DFT results

Compound & Symmetry & Case & Theory & Result \\
\hline
ordered Hf$_{0.5}$Zr$_{0.5}$O$_2$ & P$\bar{4}$m2 & Al$_\text{Zr}$ defect & r2SCAN with HSE06 band edges & transition level above valence band (+1/-1) 1.32 eV; transition level below conduction band (+1/-1) 4.64 eV \\
SnFeMn$_6$N$_2$ & P4/mmm & - & r2SCAN & bulk modulus 125 GPa \\